DFT results

In3Ga2PAs4 [Imm2]
functional: PET-MAD-S 1.6+D3(BJ) (machine-learned potential)
volume of the unit cell: 503.3 Å³
number of atoms in the cell: 20
volume per atom: 25.16 Å³